First-principles data

Within DFT-r2SCAN, Hf3Ti3In2 (Immm, #71) is found to have an energy above the hull (EAH) of 62 meV/atom, an E_coh of 4.87 eV per atom, a total density of states (TDOS) at EF of 0.78 per eV per atom, a Sommerfeld parameter γ from the bare DOS at EF of 14.64 mJ/(mol K²), a mass density of 9.29 g cm⁻³ and an energy of formation including the spin-orbit interaction of -0.134 eV per atom.
Ti2AuZn3 (Fmmm, #69) was studied in DFT-r2SCAN, where its energy above the hull (EAH) equals 35 meV/atom, its E_coh equals 3.18 eV per atom, its total density of states (TDOS) at EF equals 0.44 per eV per atom, its Sommerfeld parameter γ from the bare DOS at EF equals 6.24 mJ/(mol K²), its mass density equals 8.72 g cm⁻³ and its energy of formation including the spin-orbit interaction equals -0.326 eV per atom.
HfFe4Al (F-43m, #216) was studied in DFT-r2SCAN, where its energy above the hull (EAH) equals 45 meV/atom, its E_coh equals 4.97 eV per atom, its total density of states (TDOS) at EF equals 0.71 per eV per atom, its Sommerfeld parameter γ from the bare DOS at EF equals 10.02 mJ/(mol K²), its mass density equals 8.88 g cm⁻³ and its energy of formation including the spin-orbit interaction equals -0.199 eV per atom.
Within DFT-r2SCAN, LaY5Ag4 (P4/mmm) is found to have an energy above the hull (EAH) of 19 meV/atom, an E_coh of 3.84 eV per atom, a total density of states (TDOS) at EF of 0.80 per eV per atom, a Sommerfeld parameter γ from the bare DOS at EF of 18.8 mJ/(mol K²) and a mass density of 6.43 g cm⁻³.
Within DFT-r2SCAN, Sr3Ti2RuO9 (P-3m1, #164) is found to have an energy above the hull (EAH) of 0.0 meV/atom, an E_coh of 6.10 eV per atom, a total density of states (TDOS) at EF of 0.17 per eV per atom, a Sommerfeld parameter γ from the bare DOS at EF of 6.1 mJ/(mol K²) and a mass density of 5.58 g cm⁻³.
Within DFT-r2SCAN, FeCoB (Pnma, #62) is found to have an energy above the hull (EAH) of 61 meV/atom, an E_coh of 5.39 eV per atom, a total density of states (TDOS) at EF of 0.42 per eV per atom, a Sommerfeld parameter γ from the bare DOS at EF of 3.00 mJ/(mol K²) and a mass density of 7.68 g cm⁻³.
Hf4NiPt (I422, #97) was studied in DFT-r2SCAN, where its energy above the hull (EAH) equals 25 meV/atom, its E_coh equals 6.53 eV per atom, its total density of states (TDOS) at EF equals 0.75 per eV per atom, its Sommerfeld parameter γ from the bare DOS at EF equals 10.56 mJ/(mol K²), its mass density equals 14.29 g cm⁻³ and its energy of formation including the spin-orbit interaction equals -0.573 eV per atom.
Within DFT-r2SCAN, Dy3Cu4Ge4 (Immm, #71) is found to have an energy above the hull (EAH) of 0.0 meV/atom, a total density of states (TDOS) at EF of 0.19 per eV per atom, a Sommerfeld parameter γ from the bare DOS at EF of 5.0 mJ/(mol K²) and a mass density of 8.98 g cm⁻³.
Within DFT-r2SCAN, Pt5InGe (P4/mmm, #123) is found to have an energy above the hull (EAH) of 0.0 meV/atom, an E_coh of 5.41 eV per atom, a total density of states (TDOS) at EF of 0.43 per eV per atom, a Sommerfeld parameter γ from the bare DOS at EF of 7.00 mJ/(mol K²), a mass density of 16.88 g cm⁻³ and an energy of formation including the spin-orbit interaction of -0.408 eV per atom.
Within DFT-r2SCAN, Ca3LaAu4 (Im-3m, #229) is found to have an energy above the hull (EAH) of 37 meV/atom, an E_coh of 3.81 eV per atom, a total density of states (TDOS) at EF of 0.67 per eV per atom, a Sommerfeld parameter γ from the bare DOS at EF of 12.72 mJ/(mol K²), a mass density of 8.94 g cm⁻³ and an energy of formation including the spin-orbit interaction of -0.841 eV per atom.
Within DFT-r2SCAN, La3Ru2Al3 (C2/m) is found to have an energy above the hull (EAH) of 75 meV/atom, an E_coh of 4.87 eV per atom, a total density of states (TDOS) at EF of 0.50 per eV per atom, a Sommerfeld parameter γ from the bare DOS at EF of 9.52 mJ/(mol K²) and a mass density of 6.09 g cm⁻³.
Ce5Hf2O12 (C2/m, #12) was studied in r²SCAN+U, where its energy above the hull (EAH) equals 32 meV/atom, its total density of states (TDOS) at EF equals 0.84 per eV per atom, its Sommerfeld parameter γ from the bare DOS at EF equals 37.4 mJ/(mol K²), its mass density equals 7.19 g cm⁻³ and its Fermi-level density of states g(EF) in the presence of SOC equals 0.84 per eV per atom.
NbCuZn (P21/m, #11) was studied in DFT-r2SCAN, where its energy above the hull (EAH) equals 108 meV/atom, its E_coh equals 3.95 eV per atom, its total density of states (TDOS) at EF equals 0.52 per eV per atom, its Sommerfeld parameter γ from the bare DOS at EF equals 3.66 mJ/(mol K²) and its mass density equals 8.48 g cm⁻³.
ZrNiPdGa (F-43m, #216) was studied in DFT-r2SCAN, where its energy above the hull (EAH) equals 100 meV/atom, its E_coh equals 4.93 eV per atom, its total density of states (TDOS) at EF equals 0.72 per eV per atom, its Sommerfeld parameter γ from the bare DOS at EF equals 6.84 mJ/(mol K²) and its mass density equals 8.85 g cm⁻³.
YPt2O4 (I41/a) was studied in DFT-r2SCAN, where its energy above the hull (EAH) equals 18 meV/atom, its E_coh equals 5.65 eV per atom, its total density of states (TDOS) at EF equals 0.28 per eV per atom, its Sommerfeld parameter γ from the bare DOS at EF equals 4.55 mJ/(mol K²), its mass density equals 10.71 g cm⁻³ and its energy of formation including the spin-orbit interaction equals -1.829 eV per atom.
Sr8As2N3 (C2/m, #12) was studied in r²SCAN+rVV10, where its energy above the hull (EAH) equals 110 meV/atom, its E_coh equals 3.71 eV per atom, its total density of states (TDOS) at EF equals 0.10 per eV per atom, its Sommerfeld parameter γ from the bare DOS at EF equals 3.0 mJ/(mol K²) and its mass density equals 3.95 g cm⁻³.